DFT results

formula & space group & case & theory & remark & result \\
\hline
BaSb2Se4 & P21/c & interstitial Se & HSE & further charges may be stable & (0/2-) level relative to the valence band maximum 1.14 eV; (0/2-) level's depth below the conduction band minimum 0.50 eV \\
indium tin sulfide (In$_4$SnS$_7$) & Pmn2$_1$, no. 31 & - & r2SCAN+rVV10 & - & energy above hull (E$_{hull}$) 107 meV atom⁻¹; cohesive energy per atom 3.59 eV/atom; density 4.05 g/cm^3; DFT+SOC formation energy -0.622 eV/atom \\
AlAcIO$_6$ & P312, no. 149 & - & r²SCAN & - & ε$_1$ at 633 nm 4.7; ε″(633 nm) 0.00 \\
intermetallic FeCu$_2$Al$_4$ & I4/mmm, no. 139 & - & r²SCAN & - & magnetic moment 0.00 Bohr magnetons per atom \\
D019 Co$_3$W & - & biaxially strained by -3% in the (10$\bar{1}$0) plane & CHGNet 0.3.0 (machine-learned potential) & - & wavenumber of the lowest-lying optical phonon at the Brillouin zone centre (negative if imaginary) 76.69 cm⁻¹ \\
Sn$_2$Cd$_2$Sb$_3$P & C2, no. 5 & - & r²SCAN & doubtful: it includes the strain energy of another functional's geometry & formation energy from the elements -0.09 eV/atom \\
zirconium cobalt ruthenium boride (Zr$_2$CoRu$_5$B$_2$) & P4/mbm, no. 127 & - & r²SCAN & - & V$_{zz}$(Zr) 4.89 ×10²¹ V/m²; EFG asymmetry parameter η at the Zr site 0.89; magnitude of e²qQ/h at the Zr site 20.8 MHz; highest Zr NQR frequency 5.61 MHz; V$_{zz}$(Co) 2.08 ×10²¹ V/m²; EFG asymmetry parameter η at the Co site 0.00 \\
intermetallic Co$_3$Ni & Pmm2, no. 25 & - & r²SCAN & - & unscreened Drude ħω_p 6.77 eV; lowest of the three principal unscreened plasma energies 6.52 eV; plasmonic figure of merit −ε′/ε″ at 633 nm 0.27; fraction of incident sunlight absorbed by an opaque specimen 30 %; T$_{vis}$ of a 10 nm film 12 %; width of the hyperbolic frequency range 0.00 eV \\